DFT results

HSE06+SOC run on Hf2TiS6 in C2/m, holes finished: S (300 K, doping 1e+18 cm⁻³) = 583 uV/K, S (300 K, doping 1e+19 cm⁻³) = 385 uV/K, S (300 K, doping 1e+20 cm⁻³) = 190 uV/K, S (300 K, doping 1e+21 cm⁻³) = 51 uV/K
r²SCAN run on Pd3Ge4 in R-3m finished: K_0 = 121 GPa